Within r²SCAN+U, BaFeO3 [R3m] is found to have a total magnetic moment of 0.00 μB/formula unit.
Co8Ir15Zn9 [No. 156] was studied in DFT (r2SCAN) (remark: the magnetic order is undecided), where its total magnetic moment equals 0.00 μB/formula unit.
LaAu5In [No. 119] was studied in DFT (r2SCAN), where its total magnetic moment equals 0.00 μB/formula unit.
Within DFT (r2SCAN), Mg3HgTe4 [No. 215] is found to have a total magnetic moment of 0.00 μB/formula unit.
NiCoPuO6 [P-31c] was studied in r²SCAN+U, where its total magnetic moment equals 3.00 μB/formula unit.
Within DFT (PBE), ZrCoSi [No. 62] is found to have a total magnetic moment of 0.00 μB/formula unit.
NdScSi [No. 139] was studied in PBEsol+U, where its total magnetic moment equals 3.90 μB/formula unit.
NaOCN [P63mc] was studied in DFT (r2SCAN), where its total magnetic moment equals 0.00 μB/formula unit.
SbAsS3 [No. 14] was studied in r²SCAN+rVV10, where its total magnetic moment equals 0.00 μB/formula unit.
Within DFT (LDA), Fe4Co3Pd [No. 229] (remark: another spin order may be lower) is found to have a total magnetic moment of 16.30 μB/formula unit.
VSn2 [No. 70] was studied in DFT (PBE), where its total magnetic moment equals 0.00 μB/formula unit.
Within DFT (r2SCAN), H2Si2O3 [I213] is found to have a total magnetic moment of 0.00 μB/formula unit.
Within r²SCAN+rVV10, Li2Mg2Hg3Al2S9 [No. 8] is found to have a total magnetic moment of 0.00 μB/formula unit.
YCu2Be2Al [No. 65] was studied in DFT (PBEsol), where its total magnetic moment equals 0.00 μB/formula unit.
Within DFT (r2SCAN), LiBeSb [No. 216] is found to have a total magnetic moment of 0.00 μB/formula unit.
CoCu5 [No. 123] was studied in PBEsol+SOC (remark: another spin order may be lower), where its total magnetic moment equals 1.65 μB/formula unit.
Within DFT (r2SCAN), Ti8Ru13Ge7 [R3m] (remark: the magnetic order is undecided) is found to have a total magnetic moment of 2.11 μB/formula unit.
Within RPBE, Cu3Mn [No. 47] (remark: not the ground state) is found to have a total magnetic moment of 3.72 μB/formula unit.
cementite-type Pd3P was studied in DFT (r2SCAN), where its total magnetic moment equals 0.00 μB/formula unit.
Within DFT (PBE), H2NiSO5 [C2/c] (remark: other calculations of this phase find no net moment) is found to have a total magnetic moment of 2.00 μB/formula unit.
Ga3SbCl6 [No. 4] was studied in r²SCAN+rVV10, where its total magnetic moment equals 0.00 μB/formula unit.
MnRh5Cu2 [No. 139] was studied in DFT (PBEsol) (remark: other calculations of this phase find no net moment), where its total magnetic moment equals 1.79 μB/formula unit.
Within r²SCANh, MgMo2O4 [No. 227] is found to have a total magnetic moment of 0.00 μB/formula unit.
Tl2HgS4 [No. 122] was studied in r²SCAN+rVV10, where its total magnetic moment equals 0.00 μB/formula unit.
Within DFT (r2SCAN), AlF [I4mm] is found to have a total magnetic moment of 0.00 μB/formula unit.
Within r²SCAN+U, Ti2VP3O14 [No. 148] is found to have a total magnetic moment of 0.00 μB/formula unit.
ZnCuSn2O6 [R3] was studied in DFT (LDA) (remark: another spin order may be lower), where its total magnetic moment equals 1.0 μB/formula unit.
RuCoSi2 [No. 4] was studied in DFT (PBEsol) (remark: other calculations of this phase find no net moment), where its total magnetic moment equals 0.75 μB/formula unit.
K3Mn2As2F13 [No. 12] was studied in r²SCAN+U, where its total magnetic moment equals 0.00 μB/formula unit.
NaMn3V4O12 [Im-3] was studied in DFT (r2SCAN), where its total magnetic moment equals 18.0 μB/formula unit.
Within DFT (LDA), MnTi2HfO6 [No. 146] (remark: doubtful; another spin order may be lower) is found to have a total magnetic moment of 3.00 μB/formula unit.
Within DFT (PBEsol), MnAuZn2 [No. 119] is found to have a total magnetic moment of 3.61 μB/formula unit.